According to r²SCAN, Ba$_2$(O$_2$)F$_2$ (space group C2/m) has a r2SCAN band gap without spin-orbit coupling of 3.86 eV. According to r²SCAN, La3AuGeS7 (space group P63) has a r2SCAN band gap without spin-orbit coupling of 2.14 eV. At the r²SCAN level, Sr$_2$ZnSb$_2$ (space group Cmc2$_1$) shows a r2SCAN band gap without spin-orbit coupling of 0.73 eV. According to r²SCAN, (N2)(AsF5) (space group P1) has a r2SCAN band gap without spin-orbit coupling of 6.39 eV. At the r²SCAN level, In$_2$Sn$_2$S$_5$ (space group C2/m) shows a r2SCAN band gap without spin-orbit coupling of 0.32 eV. At the r²SCAN level, K$_2$PtTe$_2$ (space group Immm) shows a r2SCAN band gap without spin-orbit coupling of 1.02 eV. According to r²SCAN, BaPbOsO6 (space group P312) has a r2SCAN band gap without spin-orbit coupling of 0.79 eV. According to r²SCAN, C$_{16}$H$_{32}$Cl$_2$Ga$_2$N$_2$O$_2$ (space group P$\bar{1}$) has a r2SCAN band gap without spin-orbit coupling of 3.09 eV. According to r²SCAN, C$_4$H$_{18}$Ca$_2$Cl$_4$O$_8$ (space group P2$_1$/c) has a r2SCAN band gap without spin-orbit coupling of 5.75 eV. At the r²SCAN level, RbK2MgBr5 (space group Immm, no. 71) shows a r2SCAN band gap without spin-orbit coupling of 4.53 eV. According to r²SCAN, Sr$_2$SnSbAs (space group P2$_1$/m) has a r2SCAN band gap without spin-orbit coupling of 0.54 eV. At the r²SCAN level, Sr$_3$AsN (space group Pnma) shows a r2SCAN band gap without spin-orbit coupling of 1.14 eV. At the r²SCAN level, C$_7$H$_{10}$N$_2$O$_2$ (space group P$\bar{1}$) shows a r2SCAN band gap without spin-orbit coupling of 4.78 eV. At the r²SCAN level, RbTlSe (space group P3m1) shows a r2SCAN band gap without spin-orbit coupling of 1.73 eV. At the r²SCAN level, C$_9$H$_{11}$BO$_4$ (space group P$\bar{1}$) shows a r2SCAN band gap without spin-orbit coupling of 3.92 eV. At the r²SCAN level, K$_3$Cu$_3$Ta$_2$Se$_8$ (space group C2/c) shows a r2SCAN band gap without spin-orbit coupling of 2.07 eV. According to r²SCAN, Ba$_2$GaSbS$_5$ (space group Cmc2$_1$) has a r2SCAN band gap without spin-orbit coupling of 1.50 eV. According to r²SCAN, HgUO$_4$ (space group Cmmm) has a r2SCAN band gap without spin-orbit coupling of 1.94 eV. According to r²SCAN, C$_{17}$H$_{15}$BrO$_2$S (space group P$\bar{1}$) has a r2SCAN band gap without spin-orbit coupling of 2.91 eV. At the r²SCAN level, KH$_4$C$_2$PO$_6$ (space group P2$_1$) shows a r2SCAN band gap without spin-orbit coupling of 5.75 eV. At the r²SCAN level, SrHfF6 (space group P21/c) shows a r2SCAN band gap without spin-orbit coupling of 8.12 eV. According to r²SCAN, CaAsP (space group Cc) has a r2SCAN band gap without spin-orbit coupling of 0.69 eV. At the r²SCAN level, Ge3As2Se6 (space group R-3m) shows a r2SCAN band gap without spin-orbit coupling of 0.39 eV. At the r²SCAN level, NaCu$_3$ZrTe$_4$ (space group P$\bar{4}$3m) shows a r2SCAN band gap without spin-orbit coupling of 1.77 eV.